Computed values

formula	symmetry	functional	volume of the conventional unit cell (16 atoms) [Å³]
MnF3	C2/c	r2SCAN+U	202.4